{"compound": "TaCoIrPt", "space_group": "Pmmm", "method": "r²SCAN + spin-orbit coupling", "orbital magnetic moment of tantalum with spins along the b axis [μB]": -0.001, "orbital magnetic moment of cobalt with spins along the b axis [μB]": 0.077}
{"compound": "tetragonal In2BiTe4", "space_group": "P4/nnc", "system": "mobile electrons", "method": "r²SCAN + spin-orbit coupling", "remark": "The undoped crystal's own electrons and holes change the coefficient by 10 μV/K or more up to 10¹⁸ per cm³ at 600 K and up to 10¹⁹ at 900 K, and the second set's often at heavier doping and lower temperature too. Those values, of which some even have their sign reversed, hang on the gap, and on giving electrons and holes the same relaxation time. r2SCAN usually makes a gap too narrow. HSE06 gives these bands a gap of 1.17 eV", "900 K Seebeck coefficient when doped to 1e+18 carriers per cubic centimeter [μV/K]": 307, "900 K Seebeck coefficient when doped to 1e+19 carriers per cubic centimeter [μV/K]": -438, "900 K Seebeck coefficient when doped to 1e+20 carriers per cubic centimeter [μV/K]": -346, "900 K Seebeck coefficient when doped to 1e+21 carriers per cubic centimeter [μV/K]": -150}
{"compound": "Gd3Ga5O12", "space_group": "Ia-3d", "method": "RPBE", "stiffness matrix element C33 [GPa]": 226, "stiffness matrix element C44 [GPa]": 77.2, "stiffness matrix element C66 [GPa]": 77.2, "expt.": "C44 90.2 GPa (garnet, single crystal, 293 K)"}
{"compound": "monoclinic YEuLiS3", "space_group": "C2/m", "method": "r²SCAN", "ΔH_f [eV atom⁻¹]": -2.23}